Calculated properties

Ge7Si9 [Pm, #6]
functional: r²SCAN+SOC
remark: The undoped crystal's own electrons and holes change the coefficient by 10 μV/K or more up to 10¹⁸ per cm³ at 600 K and up to 10¹⁹ at 900 K, and the second set's often at heavier doping and lower temperature too. Those values hang on the gap, and on giving electrons and holes the same relaxation time. r2SCAN usually makes a gap too narrow. HSE06 gives these bands a gap of 0.95 eV
intrinsic thermopower at 300 K with a scattering rate proportional to the density of states: 396 μV K⁻¹
intrinsic thermopower at 600 K with a scattering rate proportional to the density of states: 155 μV K⁻¹
intrinsic thermopower at 900 K with a scattering rate proportional to the density of states: 110 μV K⁻¹

alpha-quartz-type BPO4
functional: GW (G0W0 from r²SCAN)
computed lowest direct bandgap: 11.19 eV
quasiparticle weight at the valence band maximum: 0.83
QP weight at the CBM: 0.87

Y6In2CO [Fm-3m]
functional: r2SCAN meta-GGA
density of states at the Fermi level: 0.41 per eV per atom

NiPtS4 [P2/m, #10]
functional: r²SCAN+rVV10
rms displacement of Ni along the a axis at 298 K: 0.068 Å
RMS atomic displacement (Ni, b axis, 298 K): 0.068 Å
√⟨u_c²⟩ of Ni at 298 K: 0.101 Å
rms displacement of Pt along the a axis at 298 K: 0.064 Å
RMS atomic displacement (Pt, b axis, 298 K): 0.060 Å
√⟨u_c²⟩ of Pt at 298 K: 0.099 Å

half-Heusler YPtSb, at 600 K
functional: r2SCAN meta-GGA
phononic part of the thermal conductivity: 2.0 W/(m K)
lattice thermal conductivity without isotope scattering: 2.0 W/(m K)
polycrystalline lattice thermal conductivity (100 nm grain size): 1.5 W/(m K)
lattice contribution to the thermal diffusivity: 1.1 mm²/s
volumetric heat capacity at constant volume: 1.73 MJ/(m³ K)
heat-capacity-weighted phonon–phonon linewidth in per cent of frequency: 2.8

MgMn2WO6 [P2_1/c, #14]
functional: r²SCAN+U
conduction-band effective mass: 1.80 m_e

Li3PrSb2 (10-10) [P-3m1, #164], 7.9 Å film
functional: r2SCAN meta-GGA
WF: 3.8 eV

BeSnAsP [Cc, #9], holes
functional: r²SCAN+SOC
remark: The undoped crystal's own electrons and holes change the coefficient by 10 μV/K or more up to 10¹⁸ per cm³ at 900 K, and the second set's often at heavier doping and lower temperature too. Those values hang on the gap, and on giving electrons and holes the same relaxation time. r2SCAN usually makes a gap too narrow. HSE06 gives these bands a gap of 1.34 eV
absolute Seebeck coefficient S(T = 300 K) at doping level N = 1e+18 cm⁻³: 378 μV K⁻¹
absolute Seebeck coefficient S(T = 300 K) at doping level N = 1e+19 cm⁻³: 202 μV K⁻¹
absolute Seebeck coefficient S(T = 300 K) at doping level N = 1e+20 cm⁻³: 96 μV K⁻¹
absolute Seebeck coefficient S(T = 300 K) at doping level N = 1e+21 cm⁻³: 37 μV K⁻¹

ferruccite (NaBF4) [Cmcm]
functional: r2SCAN meta-GGA
distance between the nearest boron and fluorine atoms: 1.40 Å
distance between the nearest sodium and fluorine atoms: 2.28 Å

AgAuNiSn [P3m1, #156], at 10 GPa
functional: WC
density of electronic states g(E) within roughly 0.2 eV on either side of the Fermi level: 0.386 states/eV per atom

InSn4Bi [C2/m, #12]
functional: r2SCAN meta-GGA
total DOS at the Fermi energy calculated with SOC: 0.49 per eV per atom

BaPd3Au9 [C2/m]
functional: r2SCAN meta-GGA
barium 5d density of states at the Fermi energy per eV per barium atom: 0.24
palladium 4d density of states at the Fermi energy per eV per palladium atom: 0.32
gold 5d density of states at the Fermi energy per eV per gold atom: 0.091

Zr2Rh3Pd3 [Pmmm, #47]
functional: r2SCAN meta-GGA
4d orbital population per Zr atom (occupied states): 2.9
centroid of the occupied Zr 4d PDOS (EF = 0): -2.90 eV
4d orbital population per Rh atom (occupied states): 8.3
centroid of the occupied Rh 4d PDOS (EF = 0): -2.37 eV
4d orbital population per Pd atom (occupied states): 9.2
centroid of the occupied Pd 4d PDOS (EF = 0): -3.30 eV

Hg2Ni2OF6 [Fd-3m, #227]
functional: HSE06 hybrid DFT
max. abs. magnetic moment per Ni atom (within atomic spheres): 1.75 μ_B

Sr2Si(100) deposited on BeSe(110)
functional: r²SCAN+rVV10
work per unit area to separate the interface into two free surfaces: 0.565 J/m2
closest atomic contact across the interface: 2.20 Å
interfacial dipole: -1.55 eV

KV5Se8 [Cm, #8]
functional: r2SCAN meta-GGA
bulk modulus K: 55 GPa

CrNb4S8 [P6_3/mmc, #194]
functional: r2SCAN meta-GGA
chromium 3d density of states at the Fermi energy per eV per chromium atom: 0.24
niobium 4d density of states at the Fermi energy per eV per niobium atom: 0.57
sulfur 3p density of states at the Fermi energy per eV per sulfur atom: 0.083

NiRhPtSn [F-43m, #216]
functional: r2SCAN meta-GGA
3d orbital population per Ni atom (occupied states): 8.9
centroid of the occupied Ni 3d PDOS (EF = 0): -1.35 eV
4d orbital population per Rh atom (occupied states): 8.5
centroid of the occupied Rh 4d PDOS (EF = 0): -2.57 eV
5d orbital population per Pt atom (occupied states): 9.1
centroid of the occupied Pt 5d PDOS (EF = 0): -3.92 eV

V2GaC(0001) contact on Ba2BiSbO6(10-11)
functional: r²SCAN+rVV10 with HSE06 band edges
remark: this method failed a lab check: a barrier's change between two metals on one substrate
barrier height ΦBp: 1.88 eV

Mg2CuIn2 [Ibam, #72]
functional: r2SCAN meta-GGA
color coordinate L*: 94
color coordinate a*: 0.00
b*: 1
chroma in the CIE L*a*b* colour space: 1

HfCr2CP [Cmcm, #63]
functional: r2SCAN meta-GGA
computed Eg^SOC: 0.00 eV

Ga4NAs2Sb [R3m, #160], on the lattice of In4NAs2Sb
functional: MS-PBEl
density of electronic states g(E) within roughly 0.2 eV on either side of the Fermi level: 0.133 states/eV per atom

(NH4)2TiF6 [P-3m1, #164]
functional: r²SCAN+rVV10
distance between the nearest nitrogen and hydrogen atoms: 1.02 Å
distance between the nearest titanium and fluorine atoms: 1.87 Å

MgCoPd6 [P4/mmm, #123]
functional: r2SCAN meta-GGA
ε1 at 633 nm: -11
imaginary part of the dielectric function at 633 nm: 19